First-principles data

## alpha-Bi2Rh
HSE06+SOC results
Seebeck coefficient at zero doping and 300 K with 1/τ(E) ∝ DOS(E): -35 uV/K
Seebeck coefficient at zero doping and 600 K with 1/τ(E) ∝ DOS(E): -29 uV/K
Seebeck coefficient at zero doping and 900 K with 1/τ(E) ∝ DOS(E): -27 uV/K

## RuNi2Ag (space group R-3m), on the lattice of CoNi2Ag
r²SCAN results
calculated band gap Eg: 0.00 eV

## RbKAgO4N (space group P-1)
r²SCAN results
theoretical density: 3.39 g/cm³
formation energy with respect to competing phases: 59 meV atom⁻¹
cohesive energy Ec: 3.49 eV/atom

## TiPuF7 (space group P2_1)
r2SCAN shifted to the HSE06 gap results
long-wavelength refractive index: 1.72
electronic contribution to the dielectric constant: 2.95
real refractive index (589 nm): 1.98
static electronic birefringence: 0.074
Δn at 589 nm: 0.252
E_onset (direct absorption, α = 1/μm): 2.25 eV

## MgIn3Bi2 (space group I41/amd)
r2SCAN+rVV10 results
ħω_p (intraband, unscreened): 4.40 eV
minimum Drude plasma frequency over polarization directions: 3.69 eV
energy of the lowest plasmon mode: 11.58 eV
plasmonic figure of merit −ε′/ε″ at 633 nm: 0.51
solar absorptance at zero transmittance: 28 %
T_lum (film thickness 10 nm): 14 %

## LaOBr(001) on a FeCo(110) substrate
r2SCAN+rVV10 results
remark: an idealized interface; this method failed its lab check
frozen-ion A/C of the interface: -1.1 m²/F
clamped-ion EOT penalty: -0.4 Å

## GaZnCuSe3 (space group Cm)
r2SCAN+SOC results
remark: The undoped crystal's own electrons and holes change the coefficient by 10 μV/K or more up to 10¹⁸ per cm³ at 600 K and up to 10¹⁹ at 900 K, and the second set's often at heavier doping and lower temperature too. Those values, of which some even have their sign reversed, hang on the gap, and on giving electrons and holes the same relaxation time. r2SCAN usually makes a gap too narrow. HSE06 gives these bands a gap of 1.17 eV
Seebeck coefficient at zero doping and 300 K with 1/τ(E) ∝ DOS(E): -668 uV/K
Seebeck coefficient at zero doping and 600 K with 1/τ(E) ∝ DOS(E): -317 uV/K
Seebeck coefficient at zero doping and 900 K with 1/τ(E) ∝ DOS(E): -207 uV/K

## cesium magnesium phosphate (CsMgPO4) (space group P2_1/c)
r²SCAN results
percent a-axis strain at 1% volumetric strain: 0.15
Δb/b (%) per 1% ΔV/V: 0.62
% change in c per 1% change in cell volume: 0.25

## CaSiTeO6 (space group P-6c2), uniaxial [0001] strain of +3%
revM06 results
calculated band gap Eg: 7.51 eV

## CdCu2SiSe4 (space group Pmn2_1), nitrogen-on-selenium substitution, Wyck. 2a, frac. coords. 0 0.29 0.16
DD-RSH-CAM results
remark: further charges may be stable
trap level Et − Ev (0/1-): 1.01 eV
trap depth Ec − Et (0/1-): 1.12 eV

## cadmium metavanadate (CdV2O6) (space group Pbcn), gap: own, wavelength: 248, period: 100, width: 30, height: 150
Meep, on r2SCAN+U results
extinction ratio of the wire-grid polariser at a wavelength of 248 nm: 22.5 dB
transmittance of the wire-grid polariser at a wavelength of 248 nm: 47 %

## In2Se3 (space group I41md)
r2SCAN+rVV10 and r2SCAN results
remark: signs depend on the cell's orientation
d15: -11.2 pC/N
d31: -3.6 pC/N
d33: 5.2 pC/N

## ordered Mg0.5Zn0.5O (space group I-42d)
r²SCAN results
remark: signs depend on the cell's orientation
d14: 10.4 pC/N
d36: 10.2 pC/N

## V3Ba2O9 (space group P2_1), for T = 300 K
r2SCAN+U results
κ_lat (a axis): 0.69 W m⁻¹ K⁻¹
κL along b: 1.1 W m⁻¹ K⁻¹
κL,c: 0.84 W m⁻¹ K⁻¹

## cubic yttrium oxide (space group Ia-3), germanium-on-yttrium substitution complexed with a hafnium-on-yttrium substitution
r²SCAN results
trap level Et − Ev (2+/0): 2.58 eV
trap level Et − Ev (0/1-): 3.97 eV
trap level Et − Ev (1-/2-): 4.35 eV

## Bi3Y4Sb (space group P2/c)
HSE06 results
calculated band gap including spin-orbit coupling: 0.00 eV